MnSiTe3 in R-3 | r2SCAN+SOC | orbital moments (spins along a, Mn) 0.047 μB
orthorhombic BeSiN2 in Pna21, C on N's site, site 4a at 0.08 0.62 0.37, in the growth that favours it most | r2SCAN with HSE06 band edges | formation energy with Fermi level in mid gap 1.52 eV
(105) CeOs2Si2 surface in I4/mmm | GGA-PBEsol | surface energy 2.03 J/m²
Eu2Co(SO4)2(TeO3)2 in P-1 | HSE | calculated least direct gap 1.40 eV